Formula  Space group  Functional  Minimum optical phonon frequency ω_min at the Γ point (imaginary modes negative) [cm⁻¹]
Mg2Hg4Se3S3  P1  r2SCAN  23.22